Simulation summary

AuB3P3 (space group Pm, monoclinic) was studied in DFT-LDA, where its unit cell volume (Z = 1) equals 112.2 Å³.
Ti (space group Im-3m, cubic) was studied in DFT (PBEsol), where its unit cell volume (2 atoms) equals 32.96 Å³.
CsInCl3 (space group I4/m, tetragonal) was studied in HSEsol, where its unit cell volume (100 atoms) equals 3134 Å³.
Zn4N2Se (space group Cmcm, orthorhombic) was studied in DFT (PBEsol), where its unit cell volume (28 atoms) equals 359.6 Å³.